Calculated properties

Formula  Symmetry  Theory  Result
Cu3TaTe4  P-43m  the study of doping limits (r2SCAN+rVV10, against HSE06's band edges)  E_C − E_F at the n-type doping limit 0.245 eV; E_pin(p-type) − E_VBM -0.29 eV
BaLa2ZnS5  I4/mcm  the study of doping limits (r2SCAN+rVV10, against HSE06's band edges)  E_C − E_F at the n-type doping limit -0.10 eV; E_pin(p-type) − E_VBM 0.31 eV; larger of the doping-limit offsets E_C − E_lim(n) and E_lim(p) − E_V 0.31 eV
Pb2HfTiO6  I4mm  the study of doping limits (r2SCAN, against HSE06's band edges)  E_C − E_F at the n-type doping limit 1.04 eV
stannite CuZn2InS4  I-42m  the study of doping limits (r2SCAN, against HSE06's band edges)  E_C − E_F at the n-type doping limit 0.43 eV; E_pin(p-type) − E_VBM 0.43 eV
ordered Hg0.5Cd0.5O  C2/m  the study of doping limits (r2SCAN, against HSE06's band edges)  E_C − E_F at the n-type doping limit -1.10 eV; E_pin(p-type) − E_VBM -0.13 eV
GaAsSe  Pnma  the study of doping limits (r2SCAN+rVV10, against HSE06's band edges)  E_C − E_F at the n-type doping limit 0.43 eV; E_pin(p-type) − E_VBM -0.19 eV; lower of the two doping limits, each measured into the gap from its band edge -0.19 eV
AgMgGaTe3  Cm  the study of doping limits (r2SCAN, against HSE06's band edges)  E_C − E_F at the n-type doping limit 0.26 eV; E_pin(p-type) − E_VBM -0.04 eV; lower of the two doping limits, each measured into the gap from its band edge -0.04 eV